First-principles data

When tetragonal Co2MnNi4Pt (space group P4/mmm) is calculated with LDA, the near-Fermi-level density of states (DOS, window half-width ≈ 0.2 eV) is 1.650 states/eV per atom, the degree of spin polarisation around EF is -18.76 % and the largest local spin magnetic moment μ_spin is 2.515 μB.
When tetragonal GeTa2 (space group I4/mcm) (in the unit cell of Hf2Ge) is calculated with r2SCAN, the near-Fermi-level density of states (DOS, window half-width ≈ 0.2 eV) is 0.625 states/eV per atom, the direction-averaged Drude plasma frequency is 3.528 eV, the Drude plasma frequency for light polarized in the basal plane is 3.015 eV, the ħω_p,c is 4.376 eV, the bulk resistivity × MFP, directional mean is 16.40 10⁻¹⁶ Ω m² and the in-plane ρλ product is 20.70 10⁻¹⁶ Ω m².
We ran LDA on orthorhombic InY2Zn (space group Imm2) and found that its near-Fermi-level density of states (DOS, window half-width ≈ 0.2 eV) is 0.856 states/eV per atom and its ⟨vF⟩ is 2.780 10⁵ m/s.
When trigonal AlMoSi (space group P3212) (in the unit cell of TaAlSi) is calculated with PBEsol, the near-Fermi-level density of states (DOS, window half-width ≈ 0.2 eV) is 0.586 states/eV per atom.
We ran r2SCAN on orthorhombic Fe3Mn2NiPt2 (space group Pmm2) (P = 6 GPa) (remark: not the ground state) and found that its near-Fermi-level density of states (DOS, window half-width ≈ 0.2 eV) is 0.617 states/eV per atom, its degree of spin polarisation around EF is -51.28 % and its largest local spin magnetic moment μ_spin is 3.841 μB.
We ran PBEsol on RhPt (space group P4/mmm) and found that its near-Fermi-level density of states (DOS, window half-width ≈ 0.2 eV) is 1.732 states/eV per atom, its direction-averaged Drude plasma frequency is 9.241 eV, its Drude plasma frequency for light polarized in the basal plane is 9.107 eV, its ħω_p,c is 9.503 eV, its bulk resistivity × MFP, directional mean is 3.214 10⁻¹⁶ Ω m² and its in-plane ρλ product is 3.275 10⁻¹⁶ Ω m².
When cubic CuRh2Zr (space group Fm-3m) (in the unit cell of NbRh2Cu) is calculated with PBEsol, the near-Fermi-level density of states (DOS, window half-width ≈ 0.2 eV) is 0.883 states/eV per atom, the ⟨vF⟩ is 2.608 10⁵ m/s, the direction-averaged Drude plasma frequency is 4.106 eV and the bulk resistivity × MFP, directional mean is 10.07 10⁻¹⁶ Ω m².
We ran HSE06 on an orthorhombic Ge3Sc(001) slab (space group Cmcm) (film 7.6 angstroms in thickness) and found that its near-Fermi-level density of states (DOS, window half-width ≈ 0.2 eV) is 0.269 states/eV per atom.
When rhombohedral AgCl6Cu (space group R-3) is calculated with SCAN+rVV10, the near-Fermi-level density of states (DOS, window half-width ≈ 0.2 eV) is 0.731 states/eV per atom.
When hexagonal CInTaTi (space group P63mc) is calculated with HSE06, the near-Fermi-level density of states (DOS, window half-width ≈ 0.2 eV) is 0.246 states/eV per atom.
We ran HSE06 on HfCr4In3 (space group P4/mmm) (remark: doubtful: it relaxed to a cell whose proportions differ from the given one's by over 8%) and found that its near-Fermi-level density of states (DOS, window half-width ≈ 0.2 eV) is 0.395 states/eV per atom, its degree of spin polarisation around EF is 13.54 %, its modulus of rigidity (Hill average) is 28.76 GPa, its Hill Young's modulus EH is 76.33 GPa, its elastic stiffness constant C11 is 87.34 GPa and its elastic stiffness constant C12 is 64.92 GPa.
We ran r2SCAN on orthorhombic Al2LuNi (space group Cmcm) (in the unit cell of LuNiIn2) (remark: doubtful: the average over energy may be far from the value at the Fermi level itself, and can even change the other way) and found that its near-Fermi-level density of states (DOS, window half-width ≈ 0.2 eV) is 0.443 states/eV per atom.
We ran r2SCAN+SOC on hexagonal Al3Pt2Sc (space group P6/mmm) (in the unit cell of YPt2Al3) and found that its near-Fermi-level density of states (DOS, window half-width ≈ 0.2 eV) is 0.435 states/eV per atom.
When hexagonal AlCoMg2 (space group P63/mmc) is calculated with HSE06, the near-Fermi-level density of states (DOS, window half-width ≈ 0.2 eV) is 0.559 states/eV per atom, the modulus of rigidity (Hill average) is 30.87 GPa, the Hill Young's modulus EH is 81.97 GPa, the elastic stiffness constant C11 is 129.0 GPa, the elastic stiffness constant C12 is 74.41 GPa and the elastic stiffness constant C13 is 60.11 GPa.
When PbMoF6 (space group I4/m) is calculated with LDA, the near-Fermi-level density of states (DOS, window half-width ≈ 0.2 eV) is 0.948 states/eV per atom, the degree of spin polarisation around EF is 100 % and the largest local spin magnetic moment μ_spin is 1.610 μB.
When hexagonal Al2SiTi3Zr3 (space group P-62m) (in the unit cell of Zr3Ti3Sn2Si) is calculated with r2SCAN+SOC, the near-Fermi-level density of states (DOS, window half-width ≈ 0.2 eV) is 1.050 states/eV per atom.
We ran AM05 on NbCuNi6 (space group Cmmm) and found that its near-Fermi-level density of states (DOS, window half-width ≈ 0.2 eV) is 1.070 states/eV per atom.
We ran HSE06 on a rhombohedral CuPt3(10-10) slab (space group R-3m) (film 3.9 angstroms in thickness) and found that its near-Fermi-level density of states (DOS, window half-width ≈ 0.2 eV) is 0.798 states/eV per atom.
When an orthorhombic Ca3CuRh(001) slab (space group Pmmn) (film 19.4 angstroms in thickness) is calculated with rVV10 (remark: doubtful), the near-Fermi-level density of states (DOS, window half-width ≈ 0.2 eV) is 0.498 states/eV per atom.
We ran PBEsol on the (101) surface of Ni5Cu (space group P4/mmm) (7.2 Å film) and found that its near-Fermi-level density of states (DOS, window half-width ≈ 0.2 eV) is 1.561 states/eV per atom, its degree of spin polarisation around EF is -78.23 % and its largest local spin magnetic moment μ_spin is 0.755 μB.
When monoclinic In2SSb2SeTe4 (space group P2/m) is calculated with HSE06+D3(BJ), the near-Fermi-level density of states (DOS, window half-width ≈ 0.2 eV) is 0.207 states/eV per atom, the modulus of rigidity (Hill average) is 21.67 GPa, the Hill Young's modulus EH is 56.02 GPa and the Hill-averaged Poisson ratio is 0.293.
We ran PBEsol on Y2W (space group I4/mmm) (at 4 GPa) (remark: doubtful: it relaxed to a cell whose proportions differ from the given one's by over 8%) and found that its near-Fermi-level density of states (DOS, window half-width ≈ 0.2 eV) is 1.406 states/eV per atom and its ⟨vF⟩ is 3.360 10⁵ m/s.
We ran r2SCAN on tetragonal RhSn2 (space group I4/mcm) (+2% equibiaxial strain in (001), other strain components zero) and found that its near-Fermi-level density of states (DOS, window half-width ≈ 0.2 eV) is 0.390 states/eV per atom, its strain-induced change in total energy is 13.55 meV atom⁻¹ and its avg. in-plane stress (+ = tension) is 5.273 GPa.
When tetragonal AlAuPt2 (space group P4/mmm) is calculated with LDA, the near-Fermi-level density of states (DOS, window half-width ≈ 0.2 eV) is 0.253 states/eV per atom.
When MnP-type palladium monosilicide is calculated with HSE03, the near-Fermi-level density of states (DOS, window half-width ≈ 0.2 eV) is 0.212 states/eV per atom.
We ran N12 on tetragonal CuGeZr2 (space group P4/mmm) and found that its near-Fermi-level density of states (DOS, window half-width ≈ 0.2 eV) is 0.737 states/eV per atom and its ⟨vF⟩ is 3.053 10⁵ m/s.
We ran r2SCAN on tetragonal La2Sb (space group I4/mmm) (under biaxial strain of +1.2% in the (001) plane) and found that its near-Fermi-level density of states (DOS, window half-width ≈ 0.2 eV) is 1.274 states/eV per atom, its strain-induced change in total energy is 2.927 meV atom⁻¹ and its avg. in-plane stress (+ = tension) is 1.171 GPa.
We ran mBEEF on Ti3TaCN3 (space group P4/mmm) and found that its near-Fermi-level density of states (DOS, window half-width ≈ 0.2 eV) is 0.376 states/eV per atom.
We ran LDA on tetragonal MnPt7Si2 (space group I4/mmm) and found that its near-Fermi-level density of states (DOS, window half-width ≈ 0.2 eV) is 0.430 states/eV per atom, its degree of spin polarisation around EF is 13.40 % and its largest local spin magnetic moment μ_spin is 3.630 μB.
We ran vdW-DF3-opt1 on a tetragonal Cu2MoTi3(101) slab (space group P4/mmm) (film 11.8 angstroms in thickness) and found that its near-Fermi-level density of states (DOS, window half-width ≈ 0.2 eV) is 1.288 states/eV per atom.
We ran HSE06 on HfW2N (space group P4/nmm) and found that its near-Fermi-level density of states (DOS, window half-width ≈ 0.2 eV) is 0.393 states/eV per atom.
When orthorhombic CN3NbTi3 (space group Pmm2) (in the unit cell of Ti3VCN3) is calculated with r2SCAN, the near-Fermi-level density of states (DOS, window half-width ≈ 0.2 eV) is 0.351 states/eV per atom.